Computed values

Within DFT (PBEsol), SrSiN2 in P21/c is found to have a volume of the conventional unit cell of 218.2 Å³ and a number of atoms in the cell of 16.
Ca2LaO6Ru in No. 148 was studied in r2SCAN meta-GGA (remark: not the ground state), where its volume of the conventional unit cell (hexagonal axes) equals 420.8 Å³ and its number of atoms in the cell equals 30.
PSeYZr in No. 160 was studied in LAK, where its volume of the conventional unit cell (hexagonal axes, 12 atoms) equals 266.5 Å³.
Within DFT-LDA, Ag4Mg3Sc in No. 123 is found to have a volume of the conventional unit cell of 139.7 Å³, a number of atoms in the cell of 8 and a volume per atom of 17.47 Å³.
Within MACE-MPA-0 (machine-learned potential), Ti2Ir3Pt3B2 in P4mm is found to have a volume of the conventional unit cell (10 atoms) of 147.1 Å³.
W2MoSi6 in Fmmm was studied in SevenNet-0 (machine-learned potential), where its volume of the conventional unit cell equals 492.5 Å³ and its number of atoms in the cell equals 36.
Co2Cu8S8Tl3 in No. 139 was studied in r2SCAN meta-GGA, where its volume of the conventional unit cell equals 747.6 Å³, its number of formula units Z equals 2 and its volume per atom equals 17.80 Å³.
Within RPBE, HfZrGeSnO8 in I-4 is found to have a volume of the conventional unit cell of 275.7 Å³ and a number of formula units Z of 2.